First-principles data

[r²SCAN+rVV10] yttrium orthoaluminate (110) (Pnma)/beryllium carbide (111) (Fm3̄m): ideal work of separation = 1.29 J/m^2, shortest film–substrate distance = 1.65 Å, interfacial dipole = -1.04 eV
[r2SCAN] La₃Pd₄In₇ [C2/m, no. 12]: second-order elastic constant C11 = 123 GPa, second-order elastic constant C12 = 61.9 GPa, second-order elastic constant C13 = 58.7 GPa, second-order elastic constant C22 = 119 GPa, second-order elastic constant C23 = 72.7 GPa, second-order elastic constant C33 = 113 GPa
[r²SCAN+rVV10 with HSE06 band edges] copper(111) (Fm3̄m) contact on RbAgO(110) (I4/mmm) (remark: this method failed a lab check: a barrier's change between two metals on one substrate): electron Schottky barrier = 0.703 eV, hole Schottky barrier = 2.18 eV
[HSE06] CdZnMnTe₃ [Imm2, no. 44]: computed minimum direct band gap = 2.29 eV, computed band gap including spin-orbit coupling = 2.09 eV